barium zinc manganese selenide BaZnMnSe$_3$ in Cmcm by r2SCAN+rVV10 => mean-field critical temperature 81 K, Curie–Weiss θ -75 K
Rb3ZrF8 in I-42m by DFT (r2SCAN) => mean-field critical temperature 267 K, Curie–Weiss θ 267 K, magnon energy bandwidth 1090 meV